formula, symmetry, theory, result
thallium antimonide (TlSb), "C2/m, No. 12", r²SCAN+rVV10, electron occupation of the 5p subshell per antimony atom 3.2; mean energy of the filled antimony 5p states measured from the Fermi level -2.89 eV
CrAgOF4, "P-1, No. 2", r²SCAN+U, d ln μ/d ln V of the magnetic moment μ 0.00; bulk modulus under hydrostatic loading 48.8 GPa